First-principles data

Cd5Zr2S4Cl10 [P-3m1] / HSE06+D3 / unit cell volume: 491.8 Å³ / number of formula units Z: 1